Compound	Symmetry	Case	Method	Remark	Result
BiLaMgSn	Pmmm, no. 47	-	r2SCAN+rVV10	-	σ$_{abs}$/V for a small spherical nanoparticle in water at λ = 400–700 nm 21 μm²/μm³; σ$_{abs}$/V for a small spherical nanoparticle in water at λ = 700–1350 nm 4.6 μm²/μm³
Dy3NiAlS7	P63	at 300 K	r²SCAN	-	median mean free path of heat-carrying phonons 35 nm; v$_{median}$ of heat-carrying phonons 2.3 km s⁻¹; median τ$_{ph}$ (heat carriers) 15 ps
IrZn$_2$	P4/mmm, no. 123	-	r²SCAN	-	mean Bader charge on iridium atoms -0.92 e; mean Bader charge on zinc atoms 0.46 e
Pd5Ag3	Cmmm	+1.6% uniaxial strain along [010], other dimensions held	PET-OMAD-S (machine-learned potential)	without LO-TO splitting	maximum zone-center phonon frequency (no LO-TO splitting) 204 cm⁻¹
Fe3As2O8	P-1	+2% biaxial strain in the (001) plane, other dimensions held	PET-OMat-S (machine-learned potential)	-	strain energy 5.106 meV per atom; average in-plane stress (tensile positive) 3.089 GPa
AgCl$_6$RbSn	P312, no. 149	-	HSE06+BSE	-	ground-state direct-exciton binding energy 1.500 eV
Ta3GaSi	Cmmm	-	r²SCAN	-	imaginary part of the dielectric constant due to interband transitions at 3 eV 16; imaginary part of the dielectric constant due to interband transitions at 5 eV 11
Ge/In0.25Ga0.75As on GaAs(110)	-	-	HSE06 + SOC	this method failed a lab check: barrier for electrons	barrier height for electrons going from Ge to In$_{0.25}$Ga$_{0.75}$As -0.166 eV
Na3Ga3Te2O12	Ia-3d	-	HSE	-	computed band-gap energy 4.0 eV
gamma-CuTi-type AgZr	-	-	r²SCAN	-	ω$_p$ 4.49 eV; root-mean-square Fermi velocity 5.33 ×10⁵ m/s; ρ·λ 13.4 ×10⁻¹⁶ Ω m²; minimum unscreened plasma frequency 4.23 eV; highest plasma frequency ω$_p$ in any direction 4.62 eV; resistivity scaling figure of merit ρλ for the best axis 12.3 ×10⁻¹⁶ Ω m²
F$_4$InSc	C2/c, no. 15	H interstitial	DD-RSH-CAM	-	(+/-) transition level above the valence band 2.44 eV; (+/-) transition level below the conduction band 2.33 eV
AlZr$_4$	I4/m, no. 87	-	r²SCAN	-	Zr 4d partial density of states at the Fermi level per eV per Zr atom 1.26; Al 3p partial density of states at the Fermi level per eV per Al atom 0.37
cobalt monogermanide	P6/mmm, no. 191	-	r²SCAN	-	distance between the nearest cobalt and germanium atoms 2.39 Å
IKO$_6$Sn	P312, no. 149	-	r²SCAN	-	mean K Bader volume 20.8 Å3; mean Sn Bader volume 10.4 Å3; mean I Bader volume 8.6 Å3; mean O Bader volume 16.6 Å3
Ag2Al5	C2/m	-	r²SCAN	-	volume 16 Å³/atom
a-Al$_{0.9}$La$_{0.1}$O$_{0.91}$N$_{0.39}$/GaN insulator-semiconductor interface	-	-	r2SCAN with hybrid band edges	a learned potential made the glass	hole barrier height -0.0910 eV
AlCa$_2$O$_6$V	Cc, no. 9	-	r2SCANh	-	formation energy per atom -3.1 eV atom⁻¹
Sr6CaSn3N2	Cmmm	-	r²SCAN	-	D(E$_F$) with spin-orbit interaction 0.11 per eV per atom
CaLa$_2$PtSr	P4/mmm, no. 123	-	r²SCAN	-	absolute value of the nuclear quadrupole coupling constant of calcium 6.12 MHz; highest ν$_{NQR}$(Ca) 1.31 MHz; zz component of the La electric-field-gradient tensor in its principal axis system -8.51 ×10²¹ V/m²; absolute value of the nuclear quadrupole coupling constant of lanthanum 42.4 MHz; highest ν$_{NQR}$(La) 9.00 MHz
ordered Mg$_{0.5}$Cd$_{0.5}$S(100) slab	P$\bar{4}$m2, no. 115	MgCdS$_2$ termination above MgCdS$_2$, from the bulk band edges	HSE	-	surface electron affinity 3.8 eV
Ce2Ni3Si5	Ibam	-	r²SCAN	-	incompressibility 128 GPa
Ag2PbThBr8	P-1	-	r2SCAN+rVV10	-	zz component of the Ag electric-field-gradient tensor in its principal axis system -9.53 ×10²¹ V/m²; Ag quadrupolar asymmetry parameter η$_Q$ 0.45; zz component of the Pb electric-field-gradient tensor in its principal axis system -19.4 ×10²¹ V/m²; Pb quadrupolar asymmetry parameter η$_Q$ 0.61; zz component of the Th electric-field-gradient tensor in its principal axis system 15.8 ×10²¹ V/m²; Th quadrupolar asymmetry parameter η$_Q$ 0.78
Cs2IF	P4/nmm	-	HSE	-	computed minimum direct band gap 5.07 eV
ZrSi$_2$(010) [Cmcm] grown on Po(100) [Pm$\bar{3}$m]	-	-	r2SCAN+rVV10	-	separation work 2.28 J/m2; minimum interfacial distance 2.81 Å